r2SCAN+rVV10 predicts that orthorhombic CaZnBr4 (Cmcm, No. 63) has a unit cell volume (Z = 4) of 729.6 Å³ and a volume per atom of 30.40 Å³.
r2SCAN meta-GGA gives orthorhombic Sc3Pt4In (Pmma, No. 51) a unit cell volume (Z = 2) of 282.6 Å³ and a volume per atom of 17.66 Å³.
HSE06 hybrid DFT gives Ba4Si2SeS7 (P1) a cell volume V of 389.6 Å³, a number of formula units Z of 1 and a volume per atom of 27.83 Å³.
PBE+D3(BJ) predicts that InTe (R3m) has a unit cell volume (hexagonal axes) of 417.1 Å³, a number of formula units Z of 6 and a volume per atom of 34.76 Å³.
DFT (PBE) gives monoclinic Pd3Co5Si8 (Cm, No. 8) a unit cell volume (32 atoms) of 415.5 Å³.
r2SCAN meta-GGA gives tetragonal Nb2W3 (I4/mmm, No. 139) a volume of the conventional unit cell (10 atoms) of 166.6 Å³ and a volume per atom of 16.66 Å³.
PET-OMat-S (machine-learned potential) gives rhombohedral InBi (R-3m, No. 166) a volume of the unit cell (hexagonal axes) of 182.7 Å³ and a number of formula units Z of 3.
DFT-LDA predicts that monoclinic CdSbI (P21/m, No. 11) has a volume of the conventional unit cell of 219.9 Å³, a number of atoms in the cell of 6 and a volume per atom of 36.65 Å³.
MACE-MPA-0 (machine-learned potential) predicts that hexagonal Li4CTe6O (P-62m, No. 189) has a volume of the conventional unit cell of 283.2 Å³, a number of atoms in the cell of 12 and a volume per atom of 23.60 Å³.
MACE-MPA-0 (machine-learned potential) predicts that TiTa2NbC4 (P2/m) has a conventional cell volume (Z = 1) of 87.90 Å³ and a volume per atom of 10.99 Å³.
r2SCAN meta-GGA gives Ca2RuO4 (Pbca) a volume of the unit cell (28 atoms) of 357.0 Å³ and a volume per atom of 12.75 Å³.
DFT-LDA predicts that MgZnS2 (R-3m) has a cell volume (hexagonal axes) of 265.0 Å³ and a number of formula units Z of 3.
r2SCAN+rVV10 predicts that LiMgBi (P63mc) has a unit cell volume (6 atoms) of 153.2 Å³ and a volume per atom of 25.54 Å³.
r2SCAN+D3 predicts that orthorhombic CsGdZnTe3 (Cmcm, No. 63) has a unit cell volume (24 atoms) of 867.6 Å³.
r2SCAN meta-GGA gives Ti2RhIr (P4/mmm) a conventional cell volume (Z = 1) of 59.16 Å³.
r2SCAN+rVV10 gives K4ZnAs2 (R-3m) a unit cell volume (hexagonal axes) of 748.6 Å³, a number of atoms in the cell of 21 and a volume per atom of 35.65 Å³.
r2SCAN meta-GGA predicts that rhombohedral ordered Zr2W1.5Mo1.5Re (R-3m, No. 166) has a cell volume V (hexagonal axes) of 653.0 Å³ and a number of atoms in the cell of 36.
r2SCAN+U predicts that monoclinic Li2Ni(PO4)2 (Cm, No. 8) has a volume of the unit cell (26 atoms) of 272.7 Å³.
vdW-DF2 predicts that PtCu5 (P2/m) has a cell volume V (6 atoms) of 84.21 Å³.
revPBE gives T2-MgAl2C2 a conventional cell volume (5 atoms) of 59.12 Å³ and a volume per atom of 11.82 Å³.
r2SCAN meta-GGA gives epsilon-FeSi (P213) a conventional cell volume of 85.45 Å³ and a number of atoms in the cell of 8.
HSE06 hybrid DFT gives trigonal Ni8LiCu3 (P-3m1, No. 164) a unit cell volume of 136.7 Å³ and a number of atoms in the cell of 12.
DFT (PBEsol) predicts that tetragonal Mn3CoNi4Al8 (I4/mmm, No. 139) has a conventional cell volume (32 atoms) of 381.1 Å³ and a volume per atom of 11.91 Å³.
HSE06+D3(BJ) gives monoclinic Sb3PS2Se4 (Cm, No. 8) a unit cell volume of 482.1 Å³, a number of formula units Z of 2 and a volume per atom of 24.10 Å³.